Computed values

C10H20O6 in P21 was studied in r2SCAN+rVV10, where its Bader partial charge averaged over C sites equals 0.39 e, its Bader partial charge averaged over H sites equals 0.16 e and its Bader partial charge averaged over O sites equals -1.16 e. HfZrBi4 in P2/m was studied in r2SCAN+rVV10, where its Bader partial charge averaged over Hf sites equals 0.84 e, its Bader partial charge averaged over Zr sites equals 0.96 e and its Bader partial charge averaged over Bi sites equals -0.45 e. Within r²SCAN, Mg5PdAu2Sn2 in No. 127 is found to have a Bader partial charge averaged over Mg sites of 1.54 e, a Bader partial charge averaged over Pd sites of -2.56 e, a Bader partial charge averaged over Au sites of -1.97 e and a Bader partial charge averaged over Sn sites of -0.60 e. NiRu2Ga3 in No. 65 was studied in r²SCAN, where its Bader partial charge averaged over Ni sites equals -0.24 e, its Bader partial charge averaged over Ru sites equals -0.66 e and its Bader partial charge averaged over Ga sites equals 0.52 e. SrCa2ZnN in No. 123 was studied in r2SCAN+rVV10, where its Bader partial charge averaged over Sr sites equals 1.29 e, its Bader partial charge averaged over Ca sites equals 1.33 e, its Bader partial charge averaged over Zn sites equals -1.87 e and its Bader partial charge averaged over N sites equals -2.08 e. MgCuSn2P4 in No. 82 was studied in r²SCAN, where its Bader partial charge averaged over Mg sites equals 1.60 e, its Bader partial charge averaged over Cu sites equals 0.33 e, its Bader partial charge averaged over Sn sites equals 0.98 e and its Bader partial charge averaged over P sites equals -0.97 e. Ag2AuSb in No. 123 was studied in r²SCAN, where its Bader partial charge averaged over Ag sites equals 0.11 e, its Bader partial charge averaged over Au sites equals -0.44 e and its Bader partial charge averaged over Sb sites equals 0.21 e. K3MnCl7 in No. 127 was studied in r2SCAN+U+rVV10, where its Bader partial charge averaged over K sites equals 0.88 e, its Bader partial charge averaged over Mn sites equals 1.66 e and its Bader partial charge averaged over Cl sites equals -0.62 e. SnGeTe2 in Pnma was studied in r2SCAN+rVV10, where its Bader partial charge averaged over Sn sites equals 0.63 e, its Bader partial charge averaged over Ge sites equals 0.42 e and its Bader partial charge averaged over Te sites equals -0.53 e. Within r²SCAN, MnFe3Co8Ga4 in R-3m is found to have a Bader partial charge averaged over Mn sites of 0.53 e, a Bader partial charge averaged over Fe sites of 0.35 e, a Bader partial charge averaged over Co sites of -0.31 e and a Bader partial charge averaged over Ga sites of 0.22 e. NiPt in No. 35 was studied in r²SCAN, where its Bader partial charge averaged over Ni sites equals 0.33 e and its Bader partial charge averaged over Pt sites equals -0.33 e. Within r²SCAN, FePd4Cu3 in No. 12 is found to have a Bader partial charge averaged over Fe sites of 0.67 e, a Bader partial charge averaged over Pd sites of -0.29 e and a Bader partial charge averaged over Cu sites of 0.16 e. Within r²SCAN, Y5FeAu2 in No. 55 is found to have a Bader partial charge averaged over Y sites of 1.40 e, a Bader partial charge averaged over Fe sites of -2.41 e and a Bader partial charge averaged over Au sites of -2.30 e. Within r²SCAN, ZrPd2Pt5 in No. 69 is found to have a Bader partial charge averaged over Zr sites of 1.93 e, a Bader partial charge averaged over Pd sites of -0.01 e and a Bader partial charge averaged over Pt sites of -0.38 e. Ba2ThI8 in No. 12 was studied in r2SCAN+rVV10, where its Bader partial charge averaged over Ba sites equals 1.53 e, its Bader partial charge averaged over Th sites equals 2.25 e and its Bader partial charge averaged over I sites equals -0.66 e. HoCu4In in No. 216 was studied in r²SCAN, where its Bader partial charge averaged over Ho sites equals 1.53 e, its Bader partial charge averaged over Cu sites equals -0.36 e and its Bader partial charge averaged over In sites equals -0.11 e.